Simulation summary

At the DFT-r2SCAN level, amorphous Zr–Nb–Ta (50 at.% Zr, 29 at.% Nb and 21 at.% Ta) (remark: a learned potential made the glass; some cells are partly ordered; this method failed its lab check) shows an overall thermal conductivity λ at 300 K of 6.26 W m⁻¹ K⁻¹, an electronic thermal conductivity at 300 K of 5.70 W m⁻¹ K⁻¹ and a vibrational thermal conductivity at 300 K of 0.57 W m⁻¹ K⁻¹. According to DFT-r2SCAN, amorphous Ca–Ti–Zr–Ni (54 at.% Ca, 21 at.% Ti, 18 at.% Zr and 7 at.% Ni) (remark: a learned potential made the glass; the alloy has partly unmixed; this method failed its lab check) has an overall thermal conductivity λ at 300 K of 5.03 W m⁻¹ K⁻¹, an electronic thermal conductivity at 300 K of 4.62 W m⁻¹ K⁻¹ and a vibrational thermal conductivity at 300 K of 0.41 W m⁻¹ K⁻¹.